LaMg2Bi2 (Cmcm) by r2SCAN+rVV10 -> formation energy relative to the convex hull 78 meV atom⁻¹, cohesion energy 3.20 eV per atom, total density of states (TDOS) at E_F 0.29 per eV per atom, bare linear specific-heat coefficient γ_b 3.40 mJ/(mol K²), calculated density 7.11 g/cm^3, SOC-corrected formation energy -0.595 eV per atom
Sc₃Ag (Imma) by DFT (r2SCAN) -> formation energy relative to the convex hull 16 meV atom⁻¹, cohesion energy 3.87 eV per atom, total density of states (TDOS) at E_F 0.35 per eV per atom, bare linear specific-heat coefficient γ_b 3.28 mJ/(mol K²), calculated density 4.53 g/cm^3
CuPdSnS4 (Imma) by DFT (r2SCAN) -> formation energy relative to the convex hull 22 meV atom⁻¹, cohesion energy 3.72 eV per atom, total density of states (TDOS) at E_F 0.27 per eV per atom, bare linear specific-heat coefficient γ_b 4.41 mJ/(mol K²), calculated density 5.17 g/cm^3, SOC-corrected formation energy -0.420 eV per atom
Ba₂YPtO₆ (Fm3̄m) by DFT (r2SCAN) -> formation energy relative to the convex hull 0.0 meV atom⁻¹, cohesion energy 5.60 eV per atom, total density of states (TDOS) at E_F 0.46 per eV per atom, bare linear specific-heat coefficient γ_b 10.8 mJ/(mol K²), calculated density 7.43 g/cm^3, SOC-corrected formation energy -2.527 eV per atom
YbPdH₃ (Pm3̄m) by DFT (r2SCAN) -> formation energy relative to the convex hull 12 meV atom⁻¹, cohesion energy 3.19 eV per atom, total density of states (TDOS) at E_F 0.26 per eV per atom, bare linear specific-heat coefficient γ_b 3.10 mJ/(mol K²), calculated density 9.32 g/cm^3, SOC-corrected formation energy -0.558 eV per atom
NpRhIr2B2 (Cmmm) by DFT (r2SCAN) -> formation energy relative to the convex hull 0.0 meV atom⁻¹, cohesion energy 6.75 eV per atom, total density of states (TDOS) at E_F 0.41 per eV per atom, bare linear specific-heat coefficient γ_b 5.82 mJ/(mol K²), calculated density 15.36 g/cm^3, SOC-corrected formation energy -0.655 eV per atom
TiTa₃Se₆ (P6₃22) by DFT (r2SCAN) -> formation energy relative to the convex hull 0.0 meV atom⁻¹, cohesion energy 5.43 eV per atom, total density of states (TDOS) at E_F 0.15 per eV per atom, bare linear specific-heat coefficient γ_b 3.6 mJ/(mol K²), calculated density 8.60 g/cm^3, SOC-corrected formation energy -1.054 eV per atom
LaMgSn₆ (P4/mmm) by DFT (r2SCAN) -> formation energy relative to the convex hull 71 meV atom⁻¹, cohesion energy 3.41 eV per atom, total density of states (TDOS) at E_F 0.47 per eV per atom, bare linear specific-heat coefficient γ_b 8.80 mJ/(mol K²), calculated density 6.85 g/cm^3, SOC-corrected formation energy -0.257 eV per atom